According to r2SCAN+rVV10, rhombohedral UO2Br2 (R-3m) has a cell volume V (hexagonal axes) of 331.9 Å³ and a number of atoms in the cell of 15.
At the EAM (force field) level, tetragonal AgCu2 (I4/mmm) (remark: doubtful: it relaxed to a cell whose proportions differ from the given one's by over 8%) shows a cell volume V of 84.14 Å³ and a number of atoms in the cell of 6.
According to HSE06, rock-salt SrSe (Fm-3m) has a cell volume V of 247.0 Å³ and a number of formula units Z of 4.
At the PBEsol level, C14 ZrMn2 (P6_3/mmc) shows a cell volume V (Z = 4) of 165.4 Å³.
At the r2SCAN level, cubic NaLi3TiS4 (P-43m) shows a cell volume V of 206.0 Å³ and a number of formula units Z of 1.
At the r2SCAN level, orthorhombic YNi2Al3 (Cmcm) shows a cell volume V (24 atoms) of 382.6 Å³ and a volume per atom of 15.94 Å³.
At the r2SCAN level, rhombohedral SrPdF6 (R-3m) shows a cell volume V (hexagonal axes, Z = 3) of 313.9 Å³ and a volume per atom of 13.08 Å³.
At the LDA level, tetragonal Au4WO4 (I4/mmm) shows a cell volume V (18 atoms) of 267.6 Å³.